Calculated properties

| Formula | Space group | Method | Result |
|---|---|---|---|
| Ca2PbSi3O9 | P-1 | r²SCAN | single-crystal elastic constant C45 -2.0 GPa; single-crystal elastic constant C46 -4.2 GPa; single-crystal elastic constant C56 -4.1 GPa |
| NaSr₃Be₃(BO₃)₃F₄ | R3m | r²SCAN | single-crystal elastic constant C11 134 GPa; single-crystal elastic constant C12 64.7 GPa; single-crystal elastic constant C13 53.5 GPa; single-crystal elastic constant C33 132 GPa; single-crystal elastic constant C44 30.8 GPa; single-crystal elastic constant C14 13.6 GPa |
| C₅H₁₆NO₅P | P1̄ | r2SCAN+rVV10 | single-crystal elastic constant C45 -1.0 GPa; single-crystal elastic constant C46 0.7 GPa; single-crystal elastic constant C56 -0.8 GPa |
| InAsO₄·H₂O | P1̄ | r²SCAN | single-crystal elastic constant C45 -0.3 GPa; single-crystal elastic constant C46 -0.4 GPa; single-crystal elastic constant C56 -1.5 GPa |